Simulation summary

Task: estimate the PBE result for PbGeO2Te [I4mm] (remark: doubtful: it relaxed to a cell whose proportions differ from the given one's by over 8%).
Answer: unit cell volume (Z = 2) 208.4 Å³

Task: estimate the r2SCAN result for rhombohedral CsF3Pb.
Answer: unit cell volume (hexagonal axes) 662.1 Å³ and number of formula units Z 6